DFT results

| compound | space group | case | functional | remark | result |
|---|---|---|---|---|---|
| AuRbTe | Pmma | - | r²SCAN+rVV10 | - | Pugh's ratio B/G 1.99; longitudinal sound velocity v$_L$ 2.22 km/s; transverse sound velocity 1.22 km/s; Debye-averaged speed of sound 1.35 km/s; Debye temperature (Θ$_D$) 123 K; minimum phonon thermal conductivity 0.24 W/(m·K) |
| C$_5$H$_8$S$_2$ | P2$_1$/c | - | r²SCAN+rVV10 | - | shear modulus 7.7 GPa; tensile modulus 19.3 GPa; Poisson's ratio 0.25; density 1.52 g cm⁻³; bulk modulus (K) 12.6 GPa; elastic anisotropy index Aᵁ 0.62 |
| CuIn$_3$P$_2$Te$_2$ | P-4m2 | $\mathrm{C_{P}}$ center, in the growth that favours it most | r²SCAN+rVV10 with HSE06 band edges | - | defect formation energy with E$_F$ halfway between the VBM and CBM 2.67 eV |
| Ga$_4$RhSr | Cmcm | - | r²SCAN | - | number of 4d electrons per rhodium atom in filled states 8.4; E$_F$-referenced center of mass of the occupied Rh 4d partial DOS -2.64 eV; number of 4s electrons per gallium atom in filled states 1.2; E$_F$-referenced center of mass of the occupied Ga 4s partial DOS -5.99 eV; number of 4p electrons per gallium atom in filled states 2.1; E$_F$-referenced center of mass of the occupied Ga 4p partial DOS -2.89 eV |
| HgCdTeSe | R3m | - | r²SCAN+rVV10 | - | shear modulus 13 GPa; tensile modulus 37 GPa |
| glassy (Ta$_2$O$_5$)$_{0.52}$(Ga$_2$O$_3$)$_{0.35}$(Nb$_2$O$_5$)$_{0.13}$ | - | - | r²SCAN+rVV10 | a learned potential made the glass | ion-clamped dielectric constant 3.93; static permittivity ε$_s$ 15.3 |
| 6H-perovskite Ba$_3$LiO$_9$Os$_2$ | - | - | r²SCAN | - | density of states at the Fermi level with spin-orbit coupling 0.32 per eV per atom |
| Hf$_5$O$_4$Zr$_3$ | Cm | - | HSE | - | formation energy -1.83 eV atom⁻¹ |